DFT results

According to GGA-PBE, OsZrTe in F4̄3m has a volume of the conventional unit cell (Z = 4) of 256.9 Å³.
According to r²SCAN, Co₅CrTi₆ in Cmmm has a volume of the conventional unit cell of 319.2 Å³, a number of formula units Z of 2 and a volume per atom of 13.30 Å³.
According to GGA-PBEsol, MgAt2 in I-42d has a volume of the conventional unit cell of 516.8 Å³ and a number of atoms in the cell of 12.
At the r2SCAN+rVV10 level, Hf₃WSe₈ in P6̄m2 shows a volume of the conventional unit cell of 288.1 Å³ and a number of formula units Z of 1.